Task: estimate the r²SCAN result for tetragonal Hf3Pb2 (space group P4/mbm, No. 127).
Answer: unit cell volume (10 atoms) 230.9 Å³ and volume per atom 23.09 Å³

Q: What does GGA-PBEsol give for tetragonal Ge3NbO8 (space group P-4m2, No. 115)?
A: The volume of the unit cell (Z = 1) is 121.7 Å³.

Q: What does GGA-PBEsol give for rhombohedral K2RbErI6 (space group R3, No. 146)?
A: The cell volume (hexagonal axes, Z = 3) is 1424 Å³.

Task: estimate the PET-OMat-S (machine-learned potential) result for orthorhombic RuPdNiSi6 (space group Imm2, No. 44).
Answer: unit cell volume (18 atoms) 266.6 Å³

Task: estimate the PET-MAD-S 1.6 (machine-learned potential) result for Mg4AgGa5 (space group P4/mmm).
Answer: cell volume V 181.2 Å³, number of formula units Z 1 and volume per atom 18.12 Å³

Task: estimate the LDA result for orthorhombic NbSi3CGe3 (space group Pmm2, No. 25).
Answer: volume of the unit cell (Z = 1) 147.3 Å³

Q: What does HSE06 give for Ba2AuS2Br (space group R-3m)?
A: The volume of the conventional unit cell (hexagonal axes) is 688.1 Å³, the number of formula units Z is 3 and the volume per atom is 38.23 Å³.

Q: What does r2SCAN+rVV10 give for trigonal GeBi3SbTe7 (space group P3m1, No. 156)?
A: The unit cell volume is 397.7 Å³, the number of atoms in the cell is 12 and the volume per atom is 33.14 Å³.

Q: What does GGA-PBEsol give for monoclinic CdZn3STe3 (space group Cm, No. 8)?
A: The cell volume is 433.7 Å³ and the number of formula units Z is 2.

Q: What does HSE12s+SOC give for orthorhombic SrCuO2 (space group Cmmm, No. 65)?
A: The volume of the conventional unit cell (Z = 2) is 104.3 Å³.

Q: What does rVV10 give for monoclinic AlGa3Sn4S4 (space group Pm, No. 6)?
A: The unit cell volume (12 atoms) is 308.0 Å³ and the volume per atom is 25.67 Å³.

Task: estimate the MACE-MPA-0 (machine-learned potential) result for monoclinic SnO2 (tin dioxide) (space group C2/c, No. 15).
Answer: cell volume V (Z = 8) 407.9 Å³

Q: What does PET-MAD-S 1.6 (machine-learned potential) give for trigonal Ge2Sn9C (space group P3m1, No. 156)?
A: The unit cell volume is 366.8 Å³ and the number of atoms in the cell is 12.

Task: estimate the r²SCAN result for rhombohedral Sc2BiSb (space group R-3m, No. 166).
Answer: unit-cell volume (hexagonal axes, Z = 3) 315.4 Å³

Task: estimate the GGA-PBEsol result for cubic CrCu4In (space group F-43m, No. 216).
Answer: unit cell volume 321.7 Å³ and number of atoms in the cell 24

Q: What does r²SCAN give for orthorhombic Fe2As (diiron arsenide) (space group Amm2, No. 38)?
A: The unit cell volume (18 atoms) is 242.1 Å³ and the volume per atom is 13.45 Å³.